First-principles data

DFT-PBEsol run on Mg3Hg2SeTe4 [R3m] finished: conduction-band effective mass = 0.05 mₑ
r2SCAN+rVV10 run on Rb2AgH3 [#69] finished: conduction-band effective mass = 0.44 mₑ
r2SCAN+rVV10 run on KTlCu2Cl6 [R-3] finished: conduction-band effective mass = 0.38 mₑ
DFT-r2SCAN run on Li3PaS4 [#13] finished: conduction-band effective mass = 18.00 mₑ
DFT (LDA) run on chalcopyrite zinc silicon phosphide finished: conduction-band effective mass = 0.35 mₑ; vs lab value: electron mass 0.11 m_e (300 K, Hall effect)
DFT-r2SCAN run on NaAcP2S6 [#2] finished: conduction-band effective mass = 1.10 mₑ
r2SCAN+rVV10 run on MnScInSe3 [Cmcm] finished: conduction-band effective mass = 1.40 mₑ
DFT-r2SCAN run on Zn3BeO4 [#121] finished: conduction-band effective mass = 0.30 mₑ